Computed values

Ca3YTi4O12 [Pm]
functional: DFT-HSE06
calculated energy gap for one spin direction: 4.57 eV

Fe5CoGe6 [P2/m], neutral iron-on-germanium antisite (next to 6 Fe), 24-atom supercell, elemental reference states
functional: PET-OMat-S (machine-learned potential)
defect formation energy: 0.93 eV